First-principles data

- Ti3Se4 in C2/m: r2SCAN energy above the convex hull 10 meV atom⁻¹, cohesion energy 4.81 eV per atom, N(E_F) 0.41 per eV per atom, unrenormalized Sommerfeld coefficient γ_0 6.65 mJ/(mol K²), theoretical density 5.41 g cm⁻³
- SnPdMgLi in F4̄3m: r2SCAN energy above the convex hull 0.0 meV atom⁻¹, cohesion energy 3.26 eV per atom, N(E_F) 0.26 per eV per atom, unrenormalized Sommerfeld coefficient γ_0 2.44 mJ/(mol K²), theoretical density 6.32 g cm⁻³, formation energy E_f calculated with spin–orbit coupling (SOC) -0.594 eV per atom
- Zr3NiO in Cmcm, -3% biaxial strain in the (001) plane: PBEsol+DMFT linear specific heat coefficient γ 7.825 mJ/(mol K²)
- Pt₂Mg₈Si in Immm: r2SCAN energy above the convex hull 65 meV atom⁻¹, cohesion energy 3.14 eV per atom, N(E_F) 0.35 per eV per atom, unrenormalized Sommerfeld coefficient γ_0 9.0 mJ/(mol K²), theoretical density 5.02 g cm⁻³, formation energy E_f calculated with spin–orbit coupling (SOC) -0.430 eV per atom
- In₃Y₇N₂ in Cmmm: r2SCAN, harmonic entropy of lattice vibrations at 298 K at the r2SCAN level 415 J/(mol K), ω_max(Γ) (r2SCAN, no LO-TO splitting) 426 cm-1, largest imaginary phonon frequency (r2SCAN, given as negative, 0 if none) 0 cm-1, r2SCAN wavenumber of the lowest Γ-point optical phonon (negative when imaginary) 60 cm-1, first moment of the normalized r2SCAN phonon density of states 173 cm-1, phonon zero-point energy computed with the r2SCAN functional 32.2 meV atom⁻¹
- TiTe3Se in Ama2, on the lattice of HfTe3Se: PBEsol+DMFT linear specific heat coefficient γ 4.235 mJ/(mol K²)
- Zn4Se3O13 in F-43c: a learned potential, harmonic, on a structure that the potential relaxed and DFT didn't upper edge divided by lower edge of the lowest-frequency gap in the phonon spectrum computed with a machine-learning force field (1 without a gap) 1.12, ZPE (MLIP) 73.9 meV atom⁻¹, S_vib (298 K, MLIP) 456 J/(mol K)
- Pb₂SnSiO₈ in Cmmm: PBEsol minimum optical phonon frequency ω_min at the Γ point (imaginary modes negative) 58.07 cm-1, directionally averaged linear coefficient of thermal expansion (CTE) at 300 K 4.227 10⁻⁶/K, average Grüneisen parameter at 300 K 0.818, heat capacity at 300 K under constant pressure 228.8 J/(mol K), entropy at 298.15 K 239.3 J/(mol K)